Computed values

iridarsenite (IrAs₂), bands: hse06, direction: fastest, kelvin: 300, field: 100, length: 50, mass: 0.5 / ensemble Monte Carlo (on r²SCAN's valleys corrected by HSE06, with an input set by hand) (remark: with an input chosen by hand, still rising where the simulation ends) / maximum drift velocity of electrons: 0.47 10⁷ cm/s
Mg₃ZnInAsSe₄ (R3m), bands: hse06, direction: fastest, kelvin: 300, field: 100, length: 50 / ensemble Monte Carlo (on r²SCAN's valleys corrected by HSE06) / maximum drift velocity of electrons: 2.00 10⁷ cm/s / field at which electrons reach 90% of their maximum velocity: 30 kV/cm / mean velocity of electrons over their first 50 nm at 100 kV/cm: 3.20 10⁷ cm/s / electron mobility along the field by Monte Carlo: 840 cm²/(V s)
sulvanite Cu₃NbSe₄ (P4̄3m), bands: hse06, direction: fastest, kelvin: 300, field: 20, length: 50, mass: 1.0 / ensemble Monte Carlo (on r²SCAN's valleys corrected by HSE06, with an input set by hand) (remark: with an input chosen by hand) / maximum drift velocity of electrons: 0.33 10⁷ cm/s / field at which electrons reach 90% of their maximum velocity: 64 kV/cm / drift velocity of electrons at 20 kV/cm: 0.143 10⁷ cm/s / mean energy of electrons at 20 kV/cm: 0.046 eV / mean velocity of electrons over their first 50 nm at 20 kV/cm: 0.13 10⁷ cm/s / electron mobility along the field by Monte Carlo: 83 cm²/(V s)